Calculated properties

Q: What does HSE06 give for cesium tin iodide (CsSnI3) (I4/mcm, tetragonal)?
A: The volume of the conventional unit cell (20 atoms) is 958.2 Å³ and the volume per atom is 47.91 Å³.

Q: What does GGA-PBEsol give for wolframite-type iron tungstate?
A: The volume of the conventional unit cell is 128.8 Å³, the number of atoms in the cell is 12 and the volume per atom is 10.73 Å³.

Q: What does r²SCAN give for Na2PtS2 (Cmc21, orthorhombic)?
A: The volume of the conventional unit cell is 400.2 Å³ and the number of atoms in the cell is 20.

Task: estimate the GGA-PBEsol result for RbPTe3 (Immm).
Answer: volume of the conventional unit cell (Z = 4) 644.0 Å³

Task: estimate the HSEsol result for pyrite platinum diphosphide.
Answer: volume of the conventional unit cell (12 atoms) 181.6 Å³

Q: What does r²SCAN give for Pb2Tm2Te3S2 (R-3m, rhombohedral)?
A: The volume of the conventional unit cell (hexagonal axes) is 797.3 Å³ and the number of atoms in the cell is 27.

Q: What does r²SCANh give for La2Nb2N5F (Cm, monoclinic)?
A: The volume of the conventional unit cell (20 atoms) is 274.4 Å³ and the volume per atom is 13.72 Å³.

Task: estimate the GGA-PBEsol result for β-quartz GeO2 (P6222).
Answer: volume of the conventional unit cell 147.6 Å³, number of formula units Z 3 and volume per atom 16.40 Å³

Q: What does r²SCAN give for LiV2O4 (C2/m, monoclinic)?
A: The volume of the conventional unit cell (28 atoms) is 283.6 Å³ and the volume per atom is 10.13 Å³.

Task: estimate the r²SCAN+rVV10 result for CaAgSbTe3 (P21/m).
Answer: volume of the conventional unit cell (Z = 2) 358.2 Å³

Task: estimate the r²SCAN+rVV10 result for Sr2Mg2Sb3 (C2/m, monoclinic).
Answer: volume of the conventional unit cell 870.5 Å³, number of atoms in the cell 28 and volume per atom 31.09 Å³

Task: estimate the r²SCAN result for Ti2Rh5Sn (Pbam, orthorhombic).
Answer: volume of the conventional unit cell (16 atoms) 236.3 Å³ and volume per atom 14.77 Å³

Q: What does r²SCAN give for Zr5Pt3 (P63/mcm)?
A: The volume of the conventional unit cell (Z = 2) is 318.4 Å³.

Task: estimate the PW91 result for PtCu (Pm-3m).
Answer: volume of the conventional unit cell 27.60 Å³ and number of atoms in the cell 2

Task: estimate the PBEsol+D3 result for ordered Cd0.2Mg0.6Zn0.2S0.4Te0.6 (Cm, monoclinic).
Answer: volume of the conventional unit cell 551.1 Å³, number of atoms in the cell 20 and volume per atom 27.55 Å³

Task: estimate the r²SCAN result for rock-salt CaSe (Fm-3m).
Answer: volume of the conventional unit cell 209.0 Å³ and number of atoms in the cell 8

Task: estimate the vdW-DF-cx result for AlAsO4 (I41/amd).
Answer: volume of the conventional unit cell (Z = 4) 243.8 Å³ and volume per atom 10.16 Å³

Q: What does PET-OMAD-S (machine-learned potential) give for ordered Ga0.75Al0.25Bi (R3m, rhombohedral)?
A: The volume of the conventional unit cell (hexagonal axes) is 762.2 Å³, the number of atoms in the cell is 24 and the volume per atom is 31.76 Å³.

Task: estimate the r²SCAN+rVV10 result for Cu2HgTeI2 (Cmc21, orthorhombic).
Answer: volume of the conventional unit cell (24 atoms) 708.5 Å³

Task: estimate the GGA-PBEsol result for ScTiN2 (R-3m).
Answer: volume of the conventional unit cell (hexagonal axes, 12 atoms) 121.0 Å³

Q: What does HSE06+D3 give for alpha-S (Fddd)?
A: The volume of the conventional unit cell (128 atoms) is 3133 Å³.

Q: What does r²SCAN give for GeSnTe2 (P4/mmm, tetragonal)?
A: The volume of the conventional unit cell is 118.1 Å³ and the number of formula units Z is 1.

Q: What does r²SCAN give for L10 NbIr?
A: The volume of the conventional unit cell (Z = 1) is 31.72 Å³ and the volume per atom is 15.86 Å³.

Q: What does r²SCAN give for Nb2Cr2C3 (C2/m)?
A: The volume of the conventional unit cell is 156.8 Å³, the number of formula units Z is 2 and the volume per atom is 11.20 Å³.